At the r2SCAN+U+rVV10 level, monoclinic TlMgTiCl6 (space group Cc, no. 9) shows a volume of 27.4 Å³ per atom.

At the r2SCAN+rVV10 level, SnTe3 (space group P4/mmm) shows a ΔHf of -0.09 eV atom⁻¹.

At the r2SCAN meta-GGA level, alpha-LiUO2(PO4) shows an average net Bader charge per Li atom of 0.92 e, an average net Bader charge per U atom of 3.11 e, an average net Bader charge per P atom of 3.88 e and an average net Bader charge per O atom of -1.32 e.

At the r2SCAN meta-GGA level, orthorhombic Zr6O2N (space group Pnnm, no. 58) shows a B0 of 168 GPa.

At the r2SCAN+D3(BJ) level, trigonal Ta2SnS4Se2 (space group P3m1, no. 156) (+2.4% equibiaxial strain in (0001)) shows a calculated bandgap energy of 0.00 eV.

According to r2SCAN with spin–orbit coupling, p-type transport in α-Bi2Mo3O12 has a S at carrier concentration 1e+18 cm⁻³ and T = 600 K of 697 uV/K, a S at carrier concentration 1e+19 cm⁻³ and T = 600 K of 499 uV/K, a S at carrier concentration 1e+20 cm⁻³ and T = 600 K of 302 uV/K and a S at carrier concentration 1e+21 cm⁻³ and T = 600 K of 119 uV/K.

According to HSE06 hybrid DFT, rhombohedral Hf2SnN (space group R3m, no. 160) has a volume of 16.6 Å³ per atom.

At the r2SCAN+rVV10 level, Y8SiTe3S3 (space group R-3m) shows an avg. Bader vol. (Y) of 19.2 Å3, an avg. Bader vol. (Si) of 33.1 Å3, an avg. Bader vol. (Te) of 40.2 Å3 and an avg. Bader vol. (S) of 28.4 Å3.

At the r2SCAN meta-GGA level, orthorhombic RaBeH4 (space group Ama2, no. 40) shows a number of 1s electrons per hydrogen atom in filled states of 1.2 and a H 1s-band center vs. VBM (occupied states) of -1.41 eV.

According to r2SCAN meta-GGA, tetragonal BaLaPt2 (space group P4/mmm, no. 123) has a B0 of 65 GPa.

According to r2SCAN+D3(BJ), trigonal Cs2Y2S3Te (space group P3m1, no. 156) has an average electron effective mass of 0.51 m_e.

According to r2SCAN meta-GGA, Ca2YAl (space group P4mm) has a spectral width of the hyperbolic regime of 0.00 eV and an absorptive part ε2 of the interband dielectric function averaged from 800 to 2500 nm of 39.